We ran r²SCAN on TiTaFe4 [P-3m1] and found that its D(EF) with spin-orbit interaction is 0.82 per eV per atom and its atomization energy per atom with SOC is 5.24 eV/atom.
When Sn₃Se₄ (tin selenide) [C2/m] is calculated with GGA-PBEsol, the density of states within about 0.2 eV of the Fermi energy is 0.387 states/eV per atom, the isotropic shear modulus μ (Hill approximation) is 13.76 GPa, the Young's modulus (Voigt–Reuss–Hill average) is 37.30 GPa, the Poisson's ratio (Hill) is 0.356, the vL (polycrystal) is 3.243 km s⁻¹ and the polycrystalline transverse sound velocity is 1.534 km s⁻¹.
When K₂Sc₂ZrS₆ (potassium scandium zirconium sulfide) [C2/m] is calculated with r2SCAN+rVV10, the magnitude of e²qQ/h at the Sc site is 0.740 MHz, the highest nuclear quadrupole resonance frequency of scandium is 0.152 MHz, the Vzz(Zr) is 0.67 ×10²¹ V/m², the Zr-site field-gradient asymmetry parameter is 0.93, the magnitude of e²qQ/h at the Zr site is 2.84 MHz and the highest nuclear quadrupole resonance frequency of zirconium is 0.758 MHz.
We ran r2SCAN+rVV10 on 2H-vanadium ditelluride and found that its number of electrons in occupied 3d states per V atom is 3.9, its occupied V 3d band center relative to the Fermi level is -1.79 eV, its number of electrons in occupied 5s states per Te atom is 1.9, its occupied Te 5s band center relative to the Fermi level is -11.28 eV, its number of electrons in occupied 5p states per Te atom is 4.3 and its occupied Te 5p band center relative to the Fermi level is -2.94 eV.
We ran r²SCAN on NbIn₂ intermetallic [P4/mmm] and found that its NN In–In separation is 2.85 Å and its NN Nb–Nb separation is 3.00 Å.
When Mo₄Si₂CN [P3̄m1] (fixed Ti₄Si₂CN cell) is calculated with r2SCAN-L, the density of states within about 0.2 eV of the Fermi energy is 0.860 states/eV per atom.
We ran r²SCAN on La₂CoP (lanthanum cobalt phosphide) [Amm2] and found that its magnetisation μ0M is 0.029 T and its electron spin polarisation at εF is -40 %.
We ran r²SCAN on Hf₆Co₅ intermetallic [Immm] and found that its magnetisation μ0M is 0.21 T and its electron spin polarisation at εF is 42 %.
When bismuth pyrotitanate [Ima2] is calculated with r²SCAN, the electron effective mass along a is 3.4 mₑ, the electron mass parallel to the b-axis is 5.6 mₑ and the electron effective mass along c is 7.6 mₑ.
When TlGa3Te4S4 [P1] is calculated with HSE, the ΔHf is -0.08 eV/atom.
When ZnTi₂Sn₂O₇ (zinc titanium tin oxide) [C2/c] is calculated with r2SCAN+rVV10, the hole DOS effective mass is 2.7 mₑ, the 300 K effective density of valence-band states NV is 1.1e+20 per cm³ and the energy offset between the first and second valence bands is 0.17 eV.
When a complex of an In-on-Cd substitution and a Cl-on-Te substitution in cubic cadmium telluride is calculated with r²SCAN, the metastable transition level ε(+/2+) measured from the VBM is 0.72 eV and the metastable transition level ε(0/+) measured from the VBM is 0.65 eV.